Simulation summary

1. monoclinic Ba2ScF8 in C2/m: r2SCAN + SOC anisotropy constant K 0.023 MJ/m³, MAE 0.012 meV per magnetic atom, magnetic polarization J (spin only) 0.07 T
2. trigonal LaInGa in P3m1: r²SCAN (remark: metallic, and in good metals electrons carry most of the heat) ratio of bulk to shear moduli (K/G) 1.37, speed of sound (longitudinal) 4.24 km/s, vt 2.58 km/s, mean acoustic wave velocity 2.85 km/s, ΘD 283 K, minimum lattice thermal conductivity 0.58 W/(m K)
3. monoclinic Ti4SiO in P2/m: MACE-MPA-0 (machine-learned potential) minimum optical phonon frequency ω_min at the Γ point (imaginary modes negative) 118.8 cm⁻¹
4. orthorhombic SrNi6Zn6 in Immm: r²SCAN dNN(Ni–Zn) 2.44 Å, closest Ni–Ni contact distance 2.47 Å, closest Zn–Zn contact distance 2.54 Å, dNN(Sr–Zn) 2.87 Å
5. monoclinic Ca2N2H in C2/c: r²SCAN mean interatomic distance between calcium and its 7 nearest neighbouring atoms 2.433 Å
6. orthorhombic CdZr3O in Cmcm: GGA-PBEsol average DOS within approximately ±0.2 eV of the Fermi level 0.689 states/eV per atom, Hill shear modulus 64.25 GPa, Young's modulus (Voigt–Reuss–Hill average) 166.0 GPa, ν_VRH 0.292, polycrystalline longitudinal sound velocity 5.388 km/s, transverse sound velocity vt of the polycrystalline aggregate 2.920 km/s
7. orthorhombic ScAu2Si in Cmcm: r²SCAN ΔEf -0.6 eV/atom
8. tetragonal Hf2RuGa2 in P4/mbm: r²SCAN magnetic moment per atom 0.0 μB/atom